Q: What does PBEsol+DMFT give for Ti2TaAl3 (Cmmm) (-3.6% uniaxial strain along [100], other dimensions held)?
A: The Sommerfeld coefficient γ is 10.374 mJ/(mol K²).

Q: What does DFT (r2SCAN) give for MgSe8Zr4 (C2/m)?
A: The energy above the ground-state hull is 6 meV atom⁻¹, the cohesion energy is 5.00 eV/atom, the DOS(E_F) is 0.38 per eV per atom, the unenhanced Sommerfeld coefficient γ is 11.7 mJ/(mol K²) and the density ρ is 5.28 g/cm³.

Task: estimate the DFT (r2SCAN) result for AlMgZn (P-62m).
Answer: energy above the ground-state hull 19 meV atom⁻¹, cohesion energy 2.33 eV/atom, DOS(E_F) 0.32 per eV per atom, unenhanced Sommerfeld coefficient γ 2.28 mJ/(mol K²) and density ρ 3.69 g/cm³

Task: estimate the DFT (r2SCAN) result for CuNi2Sc (P4/mmm).
Answer: energy above the ground-state hull 50 meV atom⁻¹, cohesion energy 4.62 eV/atom, DOS(E_F) 0.29 per eV per atom, unenhanced Sommerfeld coefficient γ 2.72 mJ/(mol K²) and density ρ 7.36 g/cm³

Task: estimate the PET-OMAD-S (machine-learned potential) result for RbLaSe2 (R-3m).
Answer: frequency of the lowest Γ-point optical mode (negative values denote imaginary frequencies) 69.56 1/cm, average linear thermal expansion coefficient at 300 K 10.53 ×10⁻⁶ K⁻¹, mean Gruneisen parameter ⟨γ⟩ (300 K) 0.870, C_p at 300 K 98.72 J/(mol K) and entropy at 298.15 K 186.08 J/(mol K)

Q: What does DFT (r2SCAN) give for Hf3BN2 (Immm)?
A: The vibrational entropy at 50 K is 9.0 J/(mol K), the vibrational entropy at 100 K is 36.0 J/(mol K), the vibrational entropy at 200 K is 87.6 J/(mol K), the vibrational entropy at 298 K is 129.6 J/(mol K), the vibrational entropy at 600 K is 220.2 J/(mol K) and the vibrational entropy at 1000 K is 293.4 J/(mol K).

Q: What does DFT (r2SCAN) give for KAuO2 (Pmmm)?
A: The constant-volume heat capacity at 50 K is 23.2 J/(mol K), the constant-volume heat capacity at 100 K is 46.0 J/(mol K), the constant-volume heat capacity at 200 K is 69.6 J/(mol K), the constant-volume heat capacity at 298 K is 82.0 J/(mol K), the constant-volume heat capacity at 600 K is 94.4 J/(mol K) and the constant-volume heat capacity at 1000 K is 97.6 J/(mol K).

Task: estimate the DFT (r2SCAN) result for AgCu2SbS4 (I-42m).
Answer: energy above the ground-state hull 18 meV atom⁻¹, cohesion energy 3.39 eV/atom, DOS(E_F) 0.003 per eV per atom, unenhanced Sommerfeld coefficient γ 0.056 mJ/(mol K²), density ρ 4.83 g/cm³ and energy of formation including the spin-orbit interaction -0.261 eV/atom

Task: estimate the DFT (r2SCAN) result for C3In3Sc4Y2 (C2/c).
Answer: energy above the ground-state hull 41 meV atom⁻¹, cohesion energy 5.18 eV/atom, DOS(E_F) 0.50 per eV per atom, unenhanced Sommerfeld coefficient γ 14.0 mJ/(mol K²) and density ρ 5.20 g/cm³

Task: estimate the DFT (r2SCAN) result for NbZn6Zr (P4/mmm).
Answer: energy above the ground-state hull 27 meV atom⁻¹, cohesion energy 2.86 eV/atom, DOS(E_F) 0.47 per eV per atom, unenhanced Sommerfeld coefficient γ 8.96 mJ/(mol K²) and density ρ 7.66 g/cm³

Q: What does r2SCAN+rVV10 give for Sr2Ge2Bi (Cmmm)?
A: The energy above the ground-state hull is 43 meV atom⁻¹, the cohesion energy is 3.63 eV/atom, the DOS(E_F) is 0.39 per eV per atom, the unenhanced Sommerfeld coefficient γ is 4.55 mJ/(mol K²), the density ρ is 6.17 g/cm³ and the energy of formation including the spin-orbit interaction is -0.721 eV/atom.

Task: estimate the r2SCAN+rVV10 result for melt-quenched amorphous Zr–Al–Si–O (25.6 at.% Zr, 4.4 at.% Al, 4.1 at.% Si and 65.9 at.% O) (remark: a learned potential made the glass).
Answer: vibrational entropy (300 K) 2.09 k_B per atom and ZPE 75.2 meV atom⁻¹

Task: estimate the PBEsol+DMFT result for AsSiTi6 (Pm-3).
Answer: Sommerfeld coefficient γ 34.064 mJ/(mol K²)

Q: What does self-consistent phonons (a learned potential corrected by r2SCAN+rVV10, on DFT's structure as the potential relaxed it when warm) give for Pd4Cu2AgH3 (I4mm) (temperature: 300)?
A: The S_vib (300 K, SCPH, r2SCAN-corrected MLIP) is 275 J/(mol K), the dynamical stabilization temperature (SCPH, r2SCAN-corrected potential) is 0.0 K and the degree of anharmonicity σ at 300 K from SCPH with a machine-learned potential corrected to r2SCAN, neglecting zero-point vibrations is 0.34.

Task: estimate the DFT (r2SCAN) result for Al4O9Sr3 (P-1).
Answer: constant-volume heat capacity at 50 K 48 J/(mol K), constant-volume heat capacity at 100 K 122 J/(mol K), constant-volume heat capacity at 200 K 224 J/(mol K), constant-volume heat capacity at 298 K 286 J/(mol K), constant-volume heat capacity at 600 K 362 J/(mol K) and constant-volume heat capacity at 1000 K 384 J/(mol K)

Q: What does DFT (r2SCAN) give for As3Ba2Pt4Zn (P-4m2)?
A: The energy above the ground-state hull is 105 meV atom⁻¹, the cohesion energy is 4.51 eV/atom, the DOS(E_F) is 0.47 per eV per atom, the unenhanced Sommerfeld coefficient γ is 11.2 mJ/(mol K²), the density ρ is 10.7 g/cm³ and the energy of formation including the spin-orbit interaction is -0.800 eV/atom.

Task: estimate the PBEsol+DMFT result for the (110) surface of MgNbZn2 (P4/mmm) (4.1 Å film).
Answer: Sommerfeld coefficient γ 5.724 mJ/(mol K²)

Q: What does PBEsol+DMFT give for Ta4Nb3 (P6/mmm) (on the lattice of Ta4V3)?
A: The Sommerfeld coefficient γ is 13.363 mJ/(mol K²).

Q: What does r2SCAN, harmonic give for Ca2InN (Cmcm)?
A: The r2SCAN ratio of the top to the bottom of the first phonon gap (1 if gapless) is 1, the ZPVE (r²SCAN) is 39.2 meV atom⁻¹ and the r²SCAN-calculated S_vib at 298 K is 124.8 J/(mol K).

Task: estimate the DFT (r2SCAN) result for As2GaPd7Te2 (I4/mmm).
Answer: energy above the ground-state hull 43 meV atom⁻¹, cohesion energy 3.90 eV/atom, DOS(E_F) 0.29 per eV per atom, unenhanced Sommerfeld coefficient γ 8.2 mJ/(mol K²), density ρ 8.97 g/cm³ and energy of formation including the spin-orbit interaction -0.407 eV/atom

Q: What does DFT (r2SCAN) give for V2Ni3Pd (Pmm2)?
A: The energy above the ground-state hull is 37 meV atom⁻¹, the cohesion energy is 4.78 eV/atom, the DOS(E_F) is 0.82 per eV per atom, the unenhanced Sommerfeld coefficient γ is 11.64 mJ/(mol K²) and the density ρ is 8.92 g/cm³.

Task: estimate the r2SCAN+rVV10 result for RbBi2 (Fd-3m).
Answer: energy above the ground-state hull 0.0 meV atom⁻¹, cohesion energy 2.35 eV/atom, DOS(E_F) 0.40 per eV per atom, unenhanced Sommerfeld coefficient γ 2.79 mJ/(mol K²) and density ρ 7.67 g/cm³

Q: What does DFT (r2SCAN) give for LiAg2ZnCl6 (P1)?
A: The energy above the ground-state hull is 45 meV atom⁻¹, the cohesion energy is 2.74 eV/atom, the DOS(E_F) is 0.31 per eV per atom, the unenhanced Sommerfeld coefficient γ is 7.4 mJ/(mol K²) and the density ρ is 3.65 g/cm³.

Task: estimate the PBEsol+DMFT result for WCo7 (Fm-3m) (+2% biaxial strain in the (001) plane).
Answer: Sommerfeld coefficient γ 74.624 mJ/(mol K²)

Task: estimate the DFT (r2SCAN) result for Al3LaRu2 (Cmcm).
Answer: energy above the ground-state hull 88 meV atom⁻¹, cohesion energy 5.13 eV/atom, DOS(E_F) 0.64 per eV per atom, unenhanced Sommerfeld coefficient γ 9.06 mJ/(mol K²) and density ρ 6.29 g/cm³

Task: estimate the DFT (r2SCAN) result for NbRhSn half-Heusler.
Answer: frequency of the lowest Γ-point optical mode (negative values denote imaginary frequencies) 187.3 1/cm, average linear thermal expansion coefficient at 300 K 6.388 ×10⁻⁶ K⁻¹, mean Gruneisen parameter ⟨γ⟩ (300 K) 1.644, C_p at 300 K 70.95 J/(mol K) and entropy at 298.15 K 94.68 J/(mol K)

Q: What does PBEsol+DMFT give for OTi2Zr2 (P4/mmm)?
A: The Sommerfeld coefficient γ is 15.985 mJ/(mol K²).

Q: What does PBEsol+DMFT give for HfO4ScTi2 (P2/m) (in the unit cell of ScHfTi2N4)?
A: The Sommerfeld coefficient γ is 12.792 mJ/(mol K²).

Task: estimate the PBEsol+DMFT result for HNiSe2 (Pmn2_1).
Answer: Sommerfeld coefficient γ 2.892 mJ/(mol K²)

Task: estimate the a learned potential, harmonic, on a structure that the potential relaxed and DFT didn't result for BiF7Ti (P2_1).
Answer: upper edge divided by lower edge of the lowest-frequency gap in the phonon spectrum computed with a machine-learning force field (1 without a gap) 1, vibrational zero-point energy calculated with a machine learning force field 50.4 meV atom⁻¹ and S_vib (298 K, MLIP) 238.5 J/(mol K)

Q: What does r2SCAN+rVV10 give for GST124 (GeSb2Te4) (Pbam)?
A: The vibrational entropy at 50 K is 74.9 J/(mol K), the vibrational entropy at 100 K is 161.7 J/(mol K), the vibrational entropy at 200 K is 271.6 J/(mol K), the vibrational entropy at 298 K is 338.8 J/(mol K), the vibrational entropy at 600 K is 459.2 J/(mol K) and the vibrational entropy at 1000 K is 548.1 J/(mol K).
In experiments on GeSb2Te4 (layered tetradymite-like, R-3m), the standard entropy is 308.25 J/(mol K) (298 K, silver-saturated, extrapolated from 455-505 K, EMF of galvanic cells).

Task: estimate the DFT (r2SCAN) result for AsGdOZn (P4/nmm).
Answer: constant-volume heat capacity at 50 K 28.8 J/(mol K), constant-volume heat capacity at 100 K 57.6 J/(mol K), constant-volume heat capacity at 200 K 81.2 J/(mol K), constant-volume heat capacity at 298 K 90.0 J/(mol K), constant-volume heat capacity at 600 K 97.2 J/(mol K) and constant-volume heat capacity at 1000 K 98.8 J/(mol K)